Computed values

monoclinic CrNi₃Ir (space group P2₁/m) by r²SCAN => average partial charge on chromium by Bader partitioning 0.79 e, average partial charge on nickel by Bader partitioning -0.03 e, average partial charge on iridium by Bader partitioning -0.69 e
Ti6IrAl (space group Amm2) by r²SCAN => average partial charge on titanium by Bader partitioning 0.67 e, average partial charge on iridium by Bader partitioning -2.95 e, average partial charge on aluminum by Bader partitioning -1.09 e
orthorhombic Y₅Co₂In₄ (space group Pbam) by r²SCAN => average partial charge on yttrium by Bader partitioning 1.46 e, average partial charge on cobalt by Bader partitioning -1.33 e, average partial charge on indium by Bader partitioning -1.15 e
tetragonal ErCuAs₂ (space group P4/nmm) by r²SCAN => average partial charge on erbium by Bader partitioning 1.69 e, average partial charge on copper by Bader partitioning 0.11 e, average partial charge on arsenic by Bader partitioning -0.90 e
SrNi2Sb2 (space group P4/nmm) by r²SCAN => average partial charge on strontium by Bader partitioning 1.39 e, average partial charge on nickel by Bader partitioning -0.34 e, average partial charge on antimony by Bader partitioning -0.35 e
CuNi2Mn3(PO4)6 (space group P1) by r²SCAN+U => average partial charge on copper by Bader partitioning 1.42 e, average partial charge on nickel by Bader partitioning 1.46 e, average partial charge on manganese by Bader partitioning 2.14 e, average partial charge on phosphorus by Bader partitioning 3.90 e, average partial charge on oxygen by Bader partitioning -1.42 e
monoclinic YPd₄Au₅ (space group C2/m) by r²SCAN => average partial charge on yttrium by Bader partitioning 1.84 e, average partial charge on palladium by Bader partitioning -0.11 e, average partial charge on gold by Bader partitioning -0.28 e
tetragonal NaLiBaGeS₄ (space group I-4) by r²SCAN => average partial charge on sodium by Bader partitioning 0.85 e, average partial charge on lithium by Bader partitioning 0.89 e, average partial charge on barium by Bader partitioning 1.52 e, average partial charge on germanium by Bader partitioning 1.45 e, average partial charge on sulfur by Bader partitioning -1.18 e
tetragonal Y₃Rh₅B₂ (space group P4/mbm) by r²SCAN => average partial charge on yttrium by Bader partitioning 1.65 e, average partial charge on rhodium by Bader partitioning -0.93 e, average partial charge on boron by Bader partitioning -0.15 e
CrPdAl2 (space group P4/mmm) by r²SCAN => average partial charge on chromium by Bader partitioning -0.23 e, average partial charge on palladium by Bader partitioning -2.03 e, average partial charge on aluminum by Bader partitioning 1.13 e
SnN2F4 (space group P-1) by r²SCAN+rVV10 => average partial charge on tin by Bader partitioning 2.81 e, average partial charge on nitrogen by Bader partitioning 0.00 e, average partial charge on fluorine by Bader partitioning -0.70 e
tetragonal K₂SrOsO₆ (space group I4/m) by r²SCAN => average partial charge on potassium by Bader partitioning 0.87 e, average partial charge on strontium by Bader partitioning 1.64 e, average partial charge on osmium by Bader partitioning 3.02 e, average partial charge on oxygen by Bader partitioning -1.07 e
tetragonal Ba₈Bi₄O₁₇ (space group I4mm) by r²SCAN => average partial charge on barium by Bader partitioning 1.58 e, average partial charge on bismuth by Bader partitioning 2.35 e, average partial charge on oxygen by Bader partitioning -1.29 e
tetragonal CaY₃Se₄ (space group I4/mmm) by r²SCAN => average partial charge on calcium by Bader partitioning 1.41 e, average partial charge on yttrium by Bader partitioning 1.71 e, average partial charge on selenium by Bader partitioning -1.64 e
rhombohedral CaSn₂Bi₂ (space group R-3m) by r²SCAN+rVV10 => average partial charge on calcium by Bader partitioning 1.38 e, average partial charge on tin by Bader partitioning 0.27 e, average partial charge on bismuth by Bader partitioning -0.96 e
orthorhombic Ir₇Zn₅B₃ (space group Pmma) by r²SCAN => average partial charge on iridium by Bader partitioning -0.55 e, average partial charge on zinc by Bader partitioning 0.62 e, average partial charge on boron by Bader partitioning 0.26 e